crystal	symmetry	case	theory	result
CsNaRuCl6	C2	-	r2SCAN+rVV10	theoretical minimum direct energy gap 0.51 eV
CaAgP	P-62m	conduction-band electrons	HSE06 with spin–orbit coupling	Seebeck coefficient α for a doping density of 1e+18/cm³ at 300 K -160 uV/K; Seebeck coefficient α for a doping density of 1e+19/cm³ at 300 K -54 uV/K